Computed values

TaSm2C2N (P-3m1) by r2SCAN -> cell volume (6 atoms) 87.00 Å³, volume per atom 14.50 Å³
barium zirconium trisulfide (BaZrS3) (P6_3/mmc) by PBEsol -> cell volume 243.3 Å³, number of atoms in the cell 10, volume per atom 24.33 Å³
IrPtSi2 (Pmn21) by r2SCAN -> cell volume 117.0 Å³, number of formula units Z 2
TiCaGeO5 (Cc) by HSE06 -> cell volume 389.4 Å³, number of atoms in the cell 32, volume per atom 12.17 Å³
Tl2MgF4 (I4/mmm) by r2SCAN -> cell volume 227.8 Å³, number of atoms in the cell 14, volume per atom 16.27 Å³
cubic SrSnO3 (Pm-3m) by PBE -> cell volume (5 atoms) 68.97 Å³, volume per atom 13.79 Å³
body-centered cubic elemental potassium by SevenNet-l3i5 (machine-learned potential) -> cell volume 166.0 Å³, number of atoms in the cell 2
As16O41 (P1) by r2SCAN -> cell volume (Z = 1) 698.2 Å³
RbNa2F3 (Immm) by LDA -> cell volume 178.7 Å³, number of formula units Z 2, volume per atom 14.89 Å³
Rb2Hg2SnI4 (I4/mmm) by MACE-MPA-0 (machine-learned potential) -> cell volume (18 atoms) 776.2 Å³
Rb2GeAs2Se6 (P-3) by r2SCAN+rVV10 -> cell volume (Z = 1) 315.4 Å³, volume per atom 28.67 Å³
TlAs (C2/m) by r2SCAN+rVV10 -> cell volume (Z = 4) 217.8 Å³, volume per atom 27.22 Å³
VRbO2F (Pmm2) by r2SCAN+rVV10 -> cell volume (5 atoms) 74.85 Å³
Ni3Sn-type La3Al (P63/mmc) by MS0 -> cell volume (Z = 2) 242.1 Å³
GaLiCo4Ge2 (P4/mmm) by vdW-DF3-opt2 -> cell volume 89.63 Å³, number of atoms in the cell 8
NaScO2 (Fd-3m) by r2SCAN+rVV10 -> cell volume 727.7 Å³, number of formula units Z 16
Mo4Al3SiGe4 (Imm2) by PBEsol -> cell volume 351.3 Å³, number of formula units Z 2
epsilon-diindium trisulfide by r2SCAN -> cell volume (hexagonal axes) 669.0 Å³, number of formula units Z 6
SnPb2SrTe3S (Pm) by HSE06 -> cell volume (8 atoms) 268.2 Å³
ordered MgHf0.5Ti0.5N2 (P2/m) by HSE06 -> cell volume 83.70 Å³, number of atoms in the cell 8
Be3Ir2Dy (P6/mmm) by r2SCAN -> cell volume 82.68 Å³, number of formula units Z 1
rocksalt scandium monosulphide by r2SCAN -> cell volume (8 atoms) 141.3 Å³
RbCs2P (Fm-3m) by HSE06 -> cell volume 645.2 Å³, number of atoms in the cell 16, volume per atom 40.32 Å³
B2 IrZr by r2SCAN -> cell volume (Z = 1) 35.70 Å³